DFT results

We ran DFT-HSE06 on the (11-20) CdInPSe surface [R3m] (CdInPSe-terminated, with CdInPSe beneath, from the bulk band edges) and found that its surface ionisation energy is 5.87 eV.